When P6/mmm YSi₂(112̄0) on a P3₁21 BiPO₄(0001) substrate is calculated with r2SCAN+rVV10 (remark: this method failed a lab check: work of separation), the work of interfacial separation is 1.19 J/m^2.